DFT results

monoclinic TiInCoTe3 (P21/m, monoclinic) / r²SCAN+rVV10 / hole effective mass at 3° from the a* axis 0.44 m₀ / hole effective mass along b 0.61 m₀ / hole band mass in a direction inclined at 3° to [001] 1.2 m₀
orthorhombic FeNa2Se2 (Ibam, orthorhombic) / r2SCAN meta-GGA / c-axis hole effective mass 2.5 m₀ / hole effective mass along b 46 m₀
36H-SiC / r2SCAN meta-GGA / valence-band hole effective mass within the ab plane 1.2 m₀ / c-axis hole effective mass 6.3 m₀; vs observed: SiC (4H, P63mc): hole mass 0.66 m_e (in the basal plane, 298 K), hole mass 1.75 m_e (along c)
triclinic CrPdF6 (P-1, triclinic) / r²SCAN+U / m_h* (13° from b*) 2.4 m₀ / hole mass m_h at 16 degrees from [10−1] 5.8 m₀ / hole mass m_h at 16 degrees from [101] 7.4 m₀
monoclinic FeGdRbO3 (P21/m, monoclinic) / r²SCAN+U / hole effective mass along b 2.3 m₀ / m*_h,a 3.6 m₀
monoclinic C13H8CuF3N2Se (C2/m, monoclinic) / r²SCAN+rVV10 / hole effective mass along b 29 m₀ / m*_h,a 49 m₀
Ca2SnBr6 (R-3m) / r²SCAN+rVV10 / valence-band hole effective mass within the ab plane 2.0 m₀
triclinic C10H10ClFN2OS (P-1, triclinic) / r²SCAN+rVV10 / hole effective mass m_h* at 2° from [100] 13 m₀ / hole mass m_h at 3 degrees from [01−1] 41 m₀
PdSCl4 (C2/c) / r²SCAN+rVV10 / hole mass m_h at 18 degrees from [10−1] 9.8 m₀ / hole mass m_h at 17 degrees from [101] 22 m₀ / hole effective mass along b 28 m₀
monoclinic Cu2CeNa2S4 (C2/m, monoclinic) / r2SCAN meta-GGA / hole effective mass along b 0.49 m₀ / hole band mass in a direction inclined at 22° to [001] 14 m₀ / hole mass m_h at 16 degrees from [101] 36 m₀
monoclinic UIn3I2Br6 (C2/m, monoclinic) / r²SCAN+U / hole effective mass m_h* at 11° from [100] 25 m₀ / hole effective mass along b 29 m₀
monoclinic CuZn3O9P2 (C2/m, monoclinic) / r2SCAN meta-GGA / hole effective mass along b 3.1 m₀ / valence-band hole effective mass at an angle of 13° to the reciprocal axis c* 4.5 m₀ / hole effective mass m_h* at 13° from [100] 12 m₀
orthorhombic NaB15 (I212121, orthorhombic) / r2SCAN meta-GGA / m*_h,a 0.55 m₀ / c-axis hole effective mass 0.88 m₀ / hole effective mass along b 1.3 m₀
YPTe (Pnma) / r2SCAN meta-GGA / hole effective mass along b 0.44 m₀ / m*_h,a 1.2 m₀ / c-axis hole effective mass 1.2 m₀
monoclinic LaO2H (P21/m, monoclinic) / r2SCAN meta-GGA / hole effective mass m_h* at 8° from [100] 3.0 m₀ / hole effective mass along b 3.2 m₀ / valence-band hole effective mass at an angle of 8° to the reciprocal axis c* 3.4 m₀
monoclinic VLi4I6F (Cm, monoclinic) / r²SCAN+U+rVV10 / hole effective mass along b 1.1 m₀ / c-axis hole effective mass 1.5 m₀ / m_h* (⊥ bc plane) 4.1 m₀